Simulation summary

## KBaNb2O6 in Fm-3m
DFT-r2SCAN results
volume of the conventional unit cell (40 atoms): 531.2 Å³